- Hf2 In1 Pt2 Sb1 [I4̄2d, #122], (101) face, HfSb termination above Pt, from the bulk band edges: hybrid DFT (HSE06) E_vac − E_VBM 4.36 eV
- Au4 In1 Mg3 [P4/mmm, #123]: DFT (r2SCAN) (remark: metallic, and in good metals electrons carry most of the heat) ratio of bulk modulus to shear modulus 3.51, longitudinal speed of sound 3.43 km s⁻¹, transverse speed of sound 1.56 km s⁻¹, mean acoustic wave velocity 1.75 km s⁻¹, Debye temp. 199 K, amorphous limit of the lattice thermal conductivity 0.53 W/(m·K)
- Ga1 In1 Mg1 [F4̄3m, #216]: DFT (r2SCAN) optical reflectivity R at 450 nm 73 %, optical reflectivity R at 550 nm 67 %, optical reflectivity R at 633 nm 56 %, optical reflectivity R at 650 nm 55 %
- Ni3 Sc2 Si1 [P6₃/mmc, #194], (0001) face, a half-occupied layer of Sc termination above Si: DFT (r2SCAN) work function Φ 3.79 eV
- Ag4 Co1 Fe1 Sc6 [Amm2, #38]: DFT (r2SCAN) average distance between Fe and its 8 nearest neighbours 2.758 Å
- NbV2Al2 [C2/m]: DFT (r2SCAN) size of the V NMR quadrupolar coupling CQ 1.26 MHz, highest NQR transition frequency for V 0.262 MHz, electric field gradient Vzz at Al -2.60 ×10²¹ V/m², ηQ(Al) 0.05, size of the Al NMR quadrupolar coupling CQ 9.23 MHz, highest NQR transition frequency for Al 2.77 MHz
- Nb4Mn [I4/m], +3% biaxial strain in the (001) plane: DFT (r2SCAN) near-Fermi-level density of states (DOS, window half-width ≈ 0.2 eV) 0.844 states/eV per atom, strain energy 23.45 meV atom⁻¹, average in-plane stress (tensile positive) 7.260 GPa
- Ca2 Ga1 Si1 [P2₁/m, #11]: DFT (r2SCAN) ρλ along the worst axis 59.3 ×10⁻¹⁶ Ω m²